- Cmcm zirconium disilicide (021)/Pnma thorium disulfide (001) junction: r2SCAN+rVV10 (remark: this method failed a lab check: work of separation) W_sep 1.08 J m⁻²
- orthorhombic InMg2Sc (Cmcm, no. 63): r²SCAN Sc 3d partial density of states at the Fermi level per eV per Sc atom 1.01, In 5s partial density of states at the Fermi level per eV per In atom 0.014, In 5p partial density of states at the Fermi level per eV per In atom 0.29
- monoclinic GaBeCuSe3 (Cm, no. 8): HSE06 + SOC σ/τ (undoped, 900 K) 0.00011 ×10¹⁸ per Ω m s
- monoclinic W2LuCsO8 (P2/c, no. 13): r²SCAN E_above_hull 0.0 meV atom⁻¹, E_coh per atom 6.38 eV per atom, mass per unit volume 7.45 g/cm3, formation energy with SOC -2.729 eV per atom
- orthorhombic Mo3VTi (Cmcm, no. 63): r²SCAN rigidity modulus 53.1 GPa, elastic modulus (E) 147 GPa, Poisson's ratio σ 0.39, mass per unit volume 8.50 g/cm3, K 217 GPa, universal anisotropy index (5G_V/G_R + K_V/K_R − 6) 2.2
- tetragonal Fe2HfSi2 (I4/mmm, no. 139): r²SCAN color coordinate L* 79, a* value 0.00, CIELAB b* 8, C* (CIELAB color) 8
- monoclinic GaCd2AgSe4 (Cm, no. 8): HSE06 with spin-orbit coupling where it matters, over all directions electron band mass 0.13 m_e
- monoclinic C7H8O2S (P21/c, no. 14): r2SCAN+rVV10 minimum carbon–hydrogen bond distance d_min 1.08 Å, d_NN(C–C) 1.39 Å, minimum oxygen–sulfur bond distance d_min 1.45 Å